DFT results

Compound	Symmetry	Functional	Conventional cell volume (hexagonal axes) [Å³]	Number of formula units Z
Co3PtGeSi3	No. 146	PET-OMat-S (machine-learned potential)	292.8	3